Crystal & Space group & System & Functional & Remark & Result \\
\hline
LaCu2ZnHg & F222 & - & PBEsol & - & volumetric mass density 9.354 g/cc; average nearest-neighbor distance ⟨dNN⟩ 2.631 angstrom; average bond length from Zn to its 4 closest atoms 2.626 angstrom; average bond length from Hg to its 4 closest atoms 2.626 angstrom \\
CrAsS3 & Pnma & at 600 K & r2SCAN+rVV10 & - & a-axis lattice thermal conductivity 1.2 W m-1 K-1; lattice thermal conductivity along the b axis 7.3 W m-1 K-1; lattice thermal conductivity along the c axis 0.83 W m-1 K-1 \\
ScInS3 & R-3 & - & Boltzmann equation in r2SCAN+rVV10 & - & proportion of κ_lat due to interband phonon tunnelling at 300 K (r2SCAN with vdW interactions) 6.75 %; highest-to-lowest directional ratio of lattice thermal conductivity κl at 300 K obtained by solving the BTE with r2SCAN force constants 1.16; lattice thermal conductivity along the least conductive direction at 300 K (BTE, r2SCAN) 3.12 W m-1 K-1; mean relative phonon linewidth at 300 K (dispersion-corrected r2SCAN) 2.5 %; BTE-calculated mean phonon thermal conductivity κph at 300 K using the r²SCAN functional 3.29 W m-1 K-1 \\
InSnF3 & Cm & - & r2SCAN+rVV10 & - & pressure coefficient dω/dp of the highest optical phonon -20.0 cm-1/GPa; Grüneisen parameter of the highest-frequency mode -0.46; lowest mode Grüneisen constant from 50 cm-1 upwards -0.49; bulk modulus 9.2 GPa \\
Sc2Mg3Zr3 & Amm2 & - & r2SCAN & - & volume 23 Å^3/atom \\
Mg2Hf3Zr2 & Cmmm & - & r2SCAN & - & real part of the dielectric function at 633 nm -8.9; ε″(633 nm) 22 \\
trigonal Ti6O (10-11) on top of orthorhombic TlF (100) & - & - & r2SCAN+rVV10 & this method failed a lab check: work of separation & W_sep 1.59 J/m² \\
Ga2Al2N3Sb & Cmm2 & - & PET-OMat-S (machine-learned potential) & - & lowest optical phonon frequency at Γ (imaginary shown as negative) 113.5 cm-1 \\
TiRhPt6 & P4/mmm & - & r2SCAN & - & Ti 3d orbital occupancy per atom 2.7; titanium 3d band centre (filled states only, Fermi level at zero) -2.94 eV; Rh 4d orbital occupancy per atom 8.2; rhodium 4d band centre (filled states only, Fermi level at zero) -2.36 eV; Pt 5d orbital occupancy per atom 8.9; platinum 5d band centre (filled states only, Fermi level at zero) -3.70 eV \\
cubic MgPd (110) on top of cubic ZnSe (110) & - & - & r2SCAN+rVV10 & - & minimum interfacial distance 2.46 angstrom; interface dipole -0.32 eV \\
K3HoSi3O9 & Pmn21 & - & r2SCAN & - & electron effective mass along [100] 0.62 m₀; effective electron mass in the c direction 0.62 m₀; electron mass parallel to the b-axis 0.64 m₀ \\
amorphous Si28.2Y8.3Al5O23.4N35.2 & - & - & r2SCAN+rVV10 & a learned potential made the glass & mean Born effective charge of aluminum 2.74 e; mean Born effective charge of nitrogen -2.44 e; mean Born effective charge of oxygen -2.08 e; mean Born effective charge of silicon 3.20 e; mean Born effective charge of yttrium 3.67 e \\
InYPo2 & R-3m & - & PET-MAD-S 1.6 (machine-learned potential) & - & GH 17.91 GPa; Young's modulus E in the Hill approximation 45.19 GPa; C11 54.90 GPa; C12 15.66 GPa; C13 22.78 GPa; C33 51.83 GPa \\
Cs2Li2TiO4 & P-1 & - & r2SCAN & - & E_form -2.4 eV per atom \\
ZnH8C6O4 & P-1 & - & a fit to the RPA's screening (on r2SCAN's bands) & - & inverse range of the dielectric screening 1.36 Å⁻¹ \\
AuCu & Pmma & neutral Cu-site vacancy (V_Cu), 32-atom supercell, Cu-rich conditions & r2SCAN & - & formation energy 0.5 eV \\
Ag2SiTe3 & P2_1/c & - & r2SCAN+rVV10 & - & energy above the ground-state hull 15 meV atom⁻¹; cohesive energy per atom 3.18 eV per atom; volumetric mass density 6.05 g/cc; SOC-corrected formation energy -0.062 eV per atom \\
YZr7 & Fm-3m & - & r2SCAN & - & shear modulus 31.3 GPa; E 83.3 GPa; ν 0.33; volumetric mass density 6.25 g/cc; incompressibility K 81.0 GPa; universal anisotropy index A^U 1.2 \\
MnInTiSe3 & P21/m & - & r2SCAN & - & dE_g/dP -109 meV/GPa; calculated slope of Eg versus the natural logarithm of volume 2.99 eV; calculated derivative of the smallest direct gap with respect to ln V 2.45 eV; d(log moment)/d(log volume) 0.21; incompressibility K 27.3 GPa \\
Pd4CuSb2 & P4/mmm & - & r2SCAN & - & 450 nm reflectance 29 %; 550 nm reflectance 42 %; 633 nm reflectance 57 %; 650 nm reflectance 59 % \\
LaRu2RhB2 & Cmmm & on the lattice of YRu2RhB2 & PBEsol & - & ρ(300 K) 25 μΩ cm \\
hexagonal WN (0001) on top of hexagonal MoTe2 (0001) & - & - & r2SCAN+rVV10 & - & minimum interfacial distance 2.70 angstrom; interface dipole 1.06 eV \\
AuSnSe4 & C2/m & - & r2SCAN+rVV10 & - & ⟨q_Bader⟩(Au) 0.14 e; ⟨q_Bader⟩(Sn) 1.31 e; ⟨q_Bader⟩(Se) -0.36 e \\
LiMg(NH3)2(BH4)3 & P6_3/m & - & r2SCAN & - & maximum Pockels coefficient r_max 0.00 pm/V; maximum electro-optic figure of merit n³r 0.00 pm/V; maximum electro-optic figure of merit n³r/ε (ε along the field) 0.00 pm/V \\
KLiBaCl4 & P2_1/m & - & r2SCAN+SOC & - & SOC-corrected r2SCAN band gap 5.75 eV \\
amorphous Si76K24 oxide & - & - & r2SCAN+rVV10 & a learned potential made the glass & gravimetric density 2.222 g/cc; E 40.703 GPa; mean cationic coordination number ⟨CN⟩ 4.568; average bond distance 2.039 angstrom; formation energy per atom -2.871 eV per atom \\
Ca2ZnSnO5 & Cmc2_1 & - & r2SCAN & - & volumetric mass density 5.03 g/cc \\
Zn2MnSbO6 & P2_1/m & - & r2SCAN+U & - & magnitude of CQ(Sb) 228 MHz; Sb NQR frequency ν_NQR (highest line) 62.5 MHz \\
tetragonal HfO2 (001) on top of tetragonal Ca2ZnN2 (001) & - & - & r2SCAN+rVV10 & - & W_sep 1.17 J/m²; minimum interfacial distance 2.30 angstrom; interface dipole 1.19 eV \\
Mg6SnO8 & Fm-3m & Li atom occupying a Mg lattice site (Li_Mg) & DD-RSH-CAM & further charges may be stable; The perfect crystal gains by a distortion that a defect or a carrier set off in another calculation, so it is probably unstable at 0 K, and these numbers are for the undistorted form & E(0/1-) - E_VBM 1.96 eV; E_CBM - E(0/1-) 5.55 eV \\
SrAu3In3 & Pmmn & - & PBEsol+SOC & - & EPC constant λ 0.41; proportion of the total e-ph coupling strength λ carried by the three lowest-lying branches 19 %; Tc 0.16 K; anisotropic superconducting transition temperature 0.17 K; critical temperature Tc estimated with McMillan's equation 0.20 K; superconducting transition temperature from the Allen–Dynes formula 0.20 K \\
vanadium(III) oxide chloride (VOCl) & Pmmn & - & r2SCAN+U+rVV10 & - & V–O nearest-neighbor distance 1.96 angstrom; V–Cl nearest-neighbor distance 2.37 angstrom \\